Q: What does PET-OMat-S (machine-learned potential) give for VFe4AlSi2 (space group R-3m)?
A: The softest optical mode frequency at q = 0 (negative if unstable) is 196.2 1/cm.